DFT results

r²SCAN run on AuPd5Mg2 (space group I4/mmm) finished: lightness (L*) = 80, CIELAB a* (+ red, − green) = 2, b* coordinate in CIELAB colour space = -2, chroma (C*ab) = 2
r²SCAN+rVV10 run on P-4m2 Ga2AsP (001) [zincblende (100)]/C2/m As2Te3 (001) junction finished: ideal work of separation (W_sep) = 0.68 J m⁻², shortest nearest-neighbour distance across the interface = 2.42 Å, dipole-induced potential shift at the interface = 0.17 eV
r²SCAN+rVV10 shifted to the HSE06 gap run on ScMgRbSe3 (space group P21/m) finished: long-wavelength refractive index = 2.23, optical permittivity ε_opt = 4.99, index of refraction at 589 nm = 2.38, zero-frequency electronic birefringence Δn(0) = 0.136, birefringence Δn at 589 nm = 0.194, Abbe value = 10
PBEsol run on CrSi2 (chromium disilicide) (space group P4/mmm) (remark: not the ground state) finished: calculated bandgap energy = 0.00 eV; vs measured: CrSi2 (C40, P6222): band gap = 0.35 eV (single crystal)
PBEsol run on KNaNb2Se6 (space group Cmm2) finished: GH = 12.44 GPa, modulus of elasticity (Hill average) = 32.92 GPa, Poisson's ratio (Voigt–Reuss–Hill average) = 0.323, longitudinal wave speed cL in a polycrystal = 3.177 km s⁻¹, aggregate shear-wave velocity VS = 1.625 km s⁻¹, θD^el = 184.3 K
r²SCAN+rVV10 run on UO2F2 (uranyl fluoride) (space group R-3m) finished: highest lattice vibrational frequency = 1054 cm-1, highest zone-center longitudinal optical phonon frequency = 1054 cm-1
r²SCAN run on AuRh2Pu (space group P4/mmm) finished: local magnetic moment on Pu = 4.23 μ_B, local magnetic moment on Rh = -0.31 μ_B, local magnetic moment on Au = -0.03 μ_B
SG4 run on Pb2SnS3 (space group Immm) finished: mean atomic volume = 24.8 Å³ per atom
r²SCAN run on LiH2C5O4 (space group P-1), at 300 K finished: median velocity of the phonons responsible for heat conduction = 2.5 km s⁻¹
r²SCAN+rVV10 run on antimonene/InSe bilayer finished: interlayer binding energy = 11.35 meV/Å², interlayer separation = 3.709 Å, interface dipole (ID) = -0.078 eV
r²SCAN run on inverse spinel Mg2TiO4 (space group Imma), P substituting for O (next to 3 Mg and 1 Ti), 1 in 16 finished: total magnetization of the cell = 1 μ_B, maximum local spin moment = 0.351 μ_B
r²SCAN run on Cu3MnZr4 (space group P4/mmm) finished: plasma energy ħω_p = 4.02 eV, RMS Fermi velocity = 4.29 ×10⁵ m/s, figure of merit ρ0λ = 14.2 ×10⁻¹⁶ Ω m², ħω_p,min = 3.08 eV, largest principal plasma frequency = 4.41 eV, ρλ along the most favorable axis = 11.6 ×10⁻¹⁶ Ω m²